Computed values

LaY2Al3O9 (space group Cm)
functional: DFT (PBEsol)
volume of the unit cell: 360.1 Å³
number of formula units Z: 2
volume per atom: 12.00 Å³

ordered PtSe₁.₇₅Te₀.₂₅ (space group Cm, #8)
functional: r2SCAN+rVV10
remark: doubtful: it relaxed to a cell whose proportions differ from the given one's by over 8%
cell volume V (24 atoms): 519.4 Å³
volume per atom: 21.64 Å³

LaIrGe3 (space group I4mm)
functional: DFT (PBEsol)
cell volume: 195.8 Å³
number of formula units Z: 2
volume per atom: 19.58 Å³

CdHg₄SeTe₄ (space group Imm2, #44)
functional: SOGGA
cell volume V: 658.7 Å³
number of formula units Z: 2
volume per atom: 32.94 Å³

Ag₂HgSiSe₄ (space group I-42m, #121)
functional: DFT (PBEsol)
volume of the unit cell (16 atoms): 401.8 Å³

Tl₂TeO₂F₄ (space group C2/m, #12)
functional: r2SCAN+rVV10
cell volume (18 atoms): 293.0 Å³

Sr2PdMgO4 (space group P4/mmm)
functional: DFT-LDA
unit cell volume (8 atoms): 133.5 Å³
volume per atom: 16.68 Å³

Co₅As (space group Cmmm, #65)
functional: r2SCAN meta-GGA
remark: doubtful: it relaxed to a cell whose proportions differ from the given one's by over 8%
unit-cell volume: 137.4 Å³
number of formula units Z: 2
volume per atom: 11.45 Å³

LaScTaNbO8 (space group I-4)
functional: DFT (PBE)
volume of the conventional unit cell: 307.0 Å³
number of formula units Z: 2

Zn₂InSc₃O₈ (space group R-3m, #166)
functional: MACE-MPA-0 (machine-learned potential)
unit-cell volume (hexagonal axes): 524.7 Å³
number of atoms in the cell: 42

Ta₆O₁₃ (space group C2/m, #12)
functional: r2SCAN meta-GGA
cell volume (38 atoms): 510.0 Å³

Al₂Pt (space group I4/mcm, #140)
functional: MACE-MPA-0 (machine-learned potential)
unit cell volume: 194.6 Å³
number of formula units Z: 4